We ran PBEsol+U on Eu2STe (P4/mmm) (remark: another spin order may be lower) and found that its total spin moment is 14.0 μB/formula unit. We ran r²SCAN+rVV10 on Na3TlSe (#139) and found that its magnetic moment per formula unit is 0.00 μB. We ran hybrid DFT (HSE06) on Ba2Cu2CoO2S2 (#139) (remark: other calculations of this phase find no net moment) and found that its total magnetic moment per formula unit is 3.00 μB. When Nb3V3Sn2 (#155) is calculated with DFT (PBE), the net magnetic moment is 0.00 μB/formula unit. When bismuth selenide (Bi2Se3) (#71) is calculated with r²SCAN+rVV10, the magnetic moment per formula unit is 0.00 μB. When Ca4SbBr5 (#65) is calculated with r²SCAN+rVV10, the magnetic moment is 0.00 μB/formula unit. When Na2PdTe (#63) is calculated with DFT (r2SCAN), the magnetic moment is 0.00 μB/formula unit. When NiSe2O5 (C2/c) is calculated with r²SCAN+U+rVV10, the net magnetic moment is 0.00 μB/formula unit.